Simulation summary

Formula & Symmetry & Method & Remark & Result \\
\hline
Hf2FeRh & P4/mmm & r2SCAN & - & conventional cell volume (Z = 1) 66.16 Å³ \\
Ra2TeH2 & I4/mmm, No. 139 & HSE06 & - & volume of the unit cell 292.7 Å³; number of atoms in the cell 10 \\
MnBe2Sb & P21 & r²SCAN+rVV10 & - & unit cell volume 704.2 Å³; number of atoms in the cell 48 \\
In3Ga2N5 & I-4m2, No. 119 & PBEsol & - & unit cell volume 274.7 Å³; number of atoms in the cell 20 \\
Rb2InMnP2 & Cmce, No. 64 & PBE & - & unit-cell volume (Z = 8) 1659 Å³ \\
La4In3 & R-3 & r2SCAN & - & cell volume V (hexagonal axes, Z = 6) 1320 Å³ \\
SrZn2SiAs & I4mm, No. 107 & r²SCAN+rVV10 & - & unit cell volume 200.1 Å³; number of atoms in the cell 10; volume per atom 20.01 Å³ \\
SrAl2SnO6 & I-42m & MACE-MPA-0 (machine-learned potential) & - & unit-cell volume (Z = 2) 214.8 Å³ \\
LiPdAl2 & Fm-3m, No. 225 & r2SCAN & - & volume of the conventional unit cell (Z = 4) 222.8 Å³ \\
KMnP & P4/nmm, No. 129 & PET-OMat-S (machine-learned potential) & not the ground state & conventional cell volume (6 atoms) 154.7 Å³ \\
ThNbAsH & P4/nmm, No. 129 & r2SCAN & - & unit cell volume 142.2 Å³; number of atoms in the cell 8; volume per atom 17.77 Å³ \\
CsKAcBiTe4 & P2/m, No. 10 & SCAN & - & volume of the conventional unit cell (Z = 1) 339.0 Å³ \\
La3Zn2Ge & P4/mmm, No. 123 & PBEsol & - & cell volume V (6 atoms) 150.8 Å³ \\
NbCoCu4 & F-43m & BLYP & - & cell volume V 321.4 Å³; number of formula units Z 4 \\
trigonal Se & - & RPBE+D3 & - & unit cell volume 84.64 Å³; number of atoms in the cell 3 \\
Ag4TeSe & P21, No. 4 & r2SCAN & - & unit-cell volume 260.9 Å³; number of formula units Z 2 \\
BaGd & Pm-3m, No. 221 & LDA & - & cell volume (2 atoms) 77.03 Å³; volume per atom 38.52 Å³ \\
SrMg9Ga3 & C2/m & r2SCAN & - & unit-cell volume (26 atoms) 574.9 Å³; volume per atom 22.11 Å³ \\
Nb2Co3NiSi4 & C222 & PBEsol & - & volume of the conventional unit cell 250.5 Å³; number of atoms in the cell 20 \\
Hg2Mo2TeO9 & P21/c & r²SCAN+rVV10 & - & volume of the unit cell 819.3 Å³; number of formula units Z 4; volume per atom 14.63 Å³ \\
hexagonal FeTe & - & PET-OMat-S (machine-learned potential) & - & unit cell volume (4 atoms) 76.26 Å³; volume per atom 19.06 Å³ \\
MnReSb8 & P1, No. 1 & RPBE & doubtful & unit-cell volume (10 atoms) 287.7 Å³; volume per atom 28.77 Å³ \\
NaV3O5(PO4)2 & Pna21, No. 33 & r²SCAN+U & - & volume of the conventional unit cell 1012 Å³; number of atoms in the cell 76; volume per atom 13.31 Å³ \\
B2 MgLa & - & PBE & - & unit cell volume 62.27 Å³; number of atoms in the cell 2; volume per atom 31.14 Å³ \\
CGeSi4 & Imm2, No. 44 & PET-MAD-S 1.6 (machine-learned potential) & - & volume of the unit cell (Z = 2) 200.3 Å³; volume per atom 16.69 Å³ \\
Sr2PtPd3Ga4 & P-4m2 & PET-OMat-S (machine-learned potential) & - & unit-cell volume 205.7 Å³; number of formula units Z 1 \\
Rh2CoAl & Fm-3m, No. 225 & r2SCAN & - & volume of the conventional unit cell (Z = 4) 208.0 Å³ \\
Ca3ZnAl3Cd2 & P-62m, No. 189 & PBEsol & - & volume of the unit cell 200.7 Å³; number of formula units Z 1 \\
Cs2Hg3S4 & Ibam, No. 72 & vdW-DF3-opt2 & - & conventional cell volume 1050 Å³; number of atoms in the cell 36 \\
Zr4O5N2 & I4cm, No. 108 & HSE06 & - & cell volume (88 atoms) 1040 Å³ \\
Ag2CdSnTe4 & I-42m, No. 121 & HSE06 & - & conventional cell volume (16 atoms) 545.3 Å³; volume per atom 34.08 Å³ \\
Cs2Pd2PtSe4 & Fmmm, No. 69 & PBEsol & - & cell volume V (Z = 4) 1017 Å³; volume per atom 28.24 Å³ \\